Calculated properties

Crystal & Symmetry & Theory & Shifted height of the branch point above the valence-band top [eV] \\
\hline
barium bismuth oxide (Ba$_4$Bi$_2$O) & I4mm & derived from HSE06 and from an estimate of the branch point (r2SCAN+rVV10) & 0.488 \\